Computed values

| formula | space group | theory | result |
|---|---|---|---|
| Ag7 Sn1 | Fm-3m, #225 | r²SCAN | unit cell volume (Z = 4) 575.4 Å³; volume per atom 17.98 Å³ |
| orthorhombic zinc germanium nitride | - | PET-MAD-S 1.6 (machine-learned potential) | unit cell volume (16 atoms) 181.5 Å³; volume per atom 11.35 Å³ |